Q: What does r2SCAN give for MnCo₃ in I4/mmm, No. 139?
A: The conventional cell volume (8 atoms) is 93.76 Å³.

Task: estimate the r2SCAN result for Fe4Co8Ga3Si in R-3m.
Answer: conventional cell volume (hexagonal axes, 48 atoms) 541.4 Å³ and volume per atom 11.28 Å³